First-principles data

r2SCAN meta-GGA run on Sr3Ru4O12 in I4/mmm finished: elastic constant (C11) = 309 GPa, elastic constant (C12) = 144 GPa, elastic constant (C13) = 76.9 GPa, elastic constant (C33) = 352 GPa, elastic constant (C44) = 91.0 GPa, elastic constant (C66) = 77.0 GPa